Simulation summary

- HgZnTe2 (P-4m2): PET-MAD, by thermodynamic integration T$_{m}$ (universal MLIP) 902 K, heat of fusion by a universal potential 69.6 kJ/mol, solid-to-liquid volume change predicted by a foundation-model potential 3.6 %
- Ca$_{3}$NiSi$_{6}$ (P$\bar{3}$m1): PET-OMat, by thermodynamic integration T$_{m}$ (universal MLIP) 1108 K, heat of fusion by a universal potential 205 kJ/mol, solid-to-liquid volume change predicted by a foundation-model potential 1.3 %
- ordered W$_{0.25}$Mo$_{0.75}$ (Fm$\bar{3}$m): PET-MAD, by thermodynamic integration T$_{m}$ (universal MLIP) 2467 K, heat of fusion by a universal potential 45.7 kJ/mol, solid-to-liquid volume change predicted by a foundation-model potential 4.8 %
- LiZn2ScS4 (P3m1): PET-MAD, by thermodynamic integration T$_{m}$ (universal MLIP) 1307 K, heat of fusion by a universal potential 114.4 kJ/mol, solid-to-liquid volume change predicted by a foundation-model potential 7.9 %